DFT results

At the r2SCAN meta-GGA level, MoIr₂Si₃ in Pmc2₁ shows a unscreened plasma energy of free electrons of 3.30 eV, a least unscreened plasma energy over polarisations of 1.93 eV, a lowest plasmon of 22.27 eV, a sunlight absorbed by an opaque piece of 50 %, a daylight through a 10 nm film of 34 % and a width of hyperbolic range of 0.00 eV.
At the r2SCAN meta-GGA level, MnNi₃ in R-3m shows a mean Bader charge (Mn) of 0.68 e and a mean Bader charge (Ni) of -0.23 e.
According to HSE06 hybrid DFT, a configurationally random alloy of CuIn₀.₇₅Ga₀.₂₅Se₂ in I-42d has a calculated band gap with spin-orbit coupling of 0.86 eV and a calculated gap bowing of 0.03 eV. In the lab, undoped CuIn0.75Ga0.25Se2 (alloy, chalcopyrite, I-42d) shows a band gap of 1.13 eV.
According to r2SCANh, of the electrons alone, at long wavelengths, Zn4ZrTi3N8 in P3m1 has a birefringence of 0.401 and a refractive index of 2.984.
At the r2SCAN meta-GGA level, the (11-23) surface of GaAl2GeSiAs3 in R3m (remark: may be polar) shows a surface energy of 0.96 J/m2.
According to HSE06 hybrid DFT, Ni on Li's site in Li2CaGeO4 in I-42m has a transition level above valence band (+2/+1) of 0.32 eV, a transition level below conduction band (+2/+1) of 5.86 eV, a transition level above valence band (+1/0) of 3.62 eV and a transition level below conduction band (+1/0) of 2.55 eV.
At the DFT-LDA level, C₈H₄I₂O₂ in C2/c shows a volume of 13.2 Å³/atom.
According to r2SCAN+rVV10, In12Sn2Bi7 in P-6 has an electrons per atom (filled shells, Sn 5p) of 2.1, an electrons per atom (filled shells, Bi 6s) of 1.8, a band centre from the Fermi level (filled shells, Bi 6s) of -10.77 eV, an electrons per atom (filled shells, Bi 6p) of 3.1 and a band centre from the Fermi level (filled shells, Bi 6p) of -2.81 eV.